formula  space group  system  functional  remark  result
alpha-quartz SiO2  P3221  N on O's site next to interstitial Cu  DFT-HSE06  the host may rearrange around N_O–Cu_i(-2); the host may rearrange around Cu_i(-1)  pairing energy (N_O[-1] + Cuᵢ[-1] ⇌ (N_O-Cuᵢ)[-2], positive if bound) 0.40 eV
cubic Y₂O₃  -  defect pair of a N atom occupying an O lattice site and a Si atom occupying an Y lattice site  DFT-HSE06  -  pairing energy (E_F = E_v + E_g/2, positive if bound) 0.94 eV; pairing energy (neutral defects, positive if bound) 3.46 eV
monoclinic ZrO₂  P2₁/c  defect pair of a Sc atom occupying a Zr lattice site and a Si atom occupying a Zr lattice site  DFT-r2SCAN  the host may rearrange around Sc_Zr–Si_Zr(+1)  pairing energy (Sc_Zr[0] + Si_Zr[+1] ⇌ (Sc_Zr-Si_Zr)[+1], positive if bound) 0.32 eV
4H-SiC  P6₃mc  defect pair of a Mg atom occupying a Si lattice site and a missing Si atom  DFT-HSE06  Mg_Si–v_Si(-4) may not be converged; Mg_Si–v_Si can rearrange into a lower defect; v_Si(-4) may not be converged; v_Si can rearrange into a lower defect  pairing energy (n-type limit, E_F = E_c, positive if bound) -2.09 eV
monoclinic HfO₂  P2₁/c  defect pair of a Mg atom occupying a Hf lattice site and a Si atom occupying a Hf lattice site  PBE0  some electrons of Mg_Hf–Si_Hf(-4) may be the host's own; Mg_Hf–Si_Hf(-4) may not be converged; some electrons of Si_Hf(-2) may be the host's own  pairing energy (Mg_Hf[-2] + Si_Hf[-2] ⇌ (Mg_Hf-Si_Hf)[-4], positive if bound) -0.33 eV
hexagonal GaN  -  defect pair of an In atom occupying a Ga lattice site and a Sn atom occupying a Ga lattice site  DFT-r2SCAN  -  pairing energy (In_Ga[0] + Sn_Ga[+1] ⇌ (In_Ga-Sn_Ga)[+1], positive if bound) -0.03 eV
B4 ZnO  -  defect pair of an Ag atom occupying a Zn lattice site and a Sn atom occupying a Zn lattice site  DFT-HSE06  -  pairing energy (p-type limit, E_F = E_v, positive if bound) 0.05 eV; pairing energy (E_F = E_v + E_g/2, positive if bound) 1.05 eV; pairing energy (n-type limit, E_F = E_c, positive if bound) 0.84 eV; pairing energy (neutral defects, positive if bound) 2.23 eV
ordered Hf₀.₅Zr₀.₅O₂  Pc  defect pair of a Si atom occupying a Hf lattice site and a W atom occupying a Hf lattice site, atomically ordered alloy  PBE0  -  pairing energy (Si_Hf[+1] + W_Hf[+2] ⇌ (Si_Hf-W_Hf)[+3], positive if bound) 0.32 eV; pairing energy (Si_Hf[0] + W_Hf[+2] ⇌ (Si_Hf-W_Hf)[+2], positive if bound) 0.72 eV; pairing energy (Si_Hf[0] + W_Hf[+1] ⇌ (Si_Hf-W_Hf)[+1], positive if bound) 0.50 eV; pairing energy (Si_Hf[0] + W_Hf[0] ⇌ (Si_Hf-W_Hf)[0], positive if bound) 0.08 eV; pairing energy (Si_Hf[0] + W_Hf[-1] ⇌ (Si_Hf-W_Hf)[-1], positive if bound) 0.41 eV
InGaZnO4  P2/m  vacancy of O next to interstitial H, an ordered alloy  DFT-HSE06  -  pairing energy (n-type limit, E_F = E_c, positive if bound) 1.05 eV; pairing energy (neutral defects, positive if bound) 1.05 eV
beta-Ga₂O₃  C2/m  defect pair of a Fe atom occupying a Ga lattice site and a Hf atom occupying a Ga lattice site  PBE0  -  pairing energy (Fe_Ga[0] + Hf_Ga[+1] ⇌ (Fe_Ga-Hf_Ga)[+1], positive if bound) 0.05 eV; pairing energy (Fe_Ga[-1] + Hf_Ga[+1] ⇌ (Fe_Ga-Hf_Ga)[0], positive if bound) 0.62 eV
alpha-Al₂O₃  -  defect pair of a N atom occupying an O lattice site and a Si atom occupying an Al lattice site  DFT-HSE06  -  pairing energy (N_O[+2] + Si_Al[+1] ⇌ (N_O-Si_Al)[+3], positive if bound) -0.56 eV; pairing energy (N_O[+1] + Si_Al[+1] ⇌ (N_O-Si_Al)[+2], positive if bound) -0.07 eV; pairing energy (N_O[0] + Si_Al[+1] ⇌ (N_O-Si_Al)[+1], positive if bound) 0.39 eV; pairing energy (N_O[-1] + Si_Al[+1] ⇌ (N_O-Si_Al)[0], positive if bound) 1.08 eV; pairing energy (N_O[-1] + Si_Al[-1] ⇌ (N_O-Si_Al)[-2], positive if bound) 0.60 eV
diamond cubic Si  Fd-3m  B on Si's site next to interstitial Mn  DFT-HSE06  -  pairing energy (p-type limit, E_F = E_v, positive if bound) 0.99 eV; pairing energy (E_F = E_v + E_g/2, positive if bound) 0.82 eV; pairing energy (n-type limit, E_F = E_c, positive if bound) 0.43 eV; pairing energy (neutral defects, positive if bound) 1.57 eV